orthorhombic barium zinc sulfide BaZnS2 (Pnma) by r2SCAN+rVV10 → lattice thermal conductivity along a at 300 K by the Boltzmann equation in r2SCAN 1.05 W/(m K), lattice thermal conductivity along b at 300 K by the Boltzmann equation in r2SCAN 2.07 W/(m K), lattice thermal conductivity along c at 300 K by the Boltzmann equation in r2SCAN 1.13 W/(m K), free path beyond which half of the heat is carried at 300 K by the Boltzmann equation in r2SCAN 5.4 nm, mean lattice thermal conductivity with one isotope of each element at 300 K by the Boltzmann equation in r2SCAN 1.43 W/(m K), share of the heat-carrying phonons' scattering that is by four-phonon collisions at 300 K by the Boltzmann equation in r2SCAN 22.8 %
kyanite (Al2SiO5) by r2SCAN+rVV10 → lattice thermal conductivity along a at 300 K by the Boltzmann equation in r2SCAN 26.73 W/(m K), lattice thermal conductivity along b at 300 K by the Boltzmann equation in r2SCAN 23.81 W/(m K), lattice thermal conductivity along c at 300 K by the Boltzmann equation in r2SCAN 26.13 W/(m K), free path beyond which half of the heat is carried at 300 K by the Boltzmann equation in r2SCAN 95.9 nm, mean lattice thermal conductivity with one isotope of each element at 300 K by the Boltzmann equation in r2SCAN 25.57 W/(m K), share of the heat-carrying phonons' scattering that is by four-phonon collisions at 300 K by the Boltzmann equation in r2SCAN 1.9 % [lab value: thermal conductivity = 14.16 W/(m K) (kyanite, 293 K), thermal conductivity = 14.2 W/(m K) (kyanite, polycrystal, 298 K)]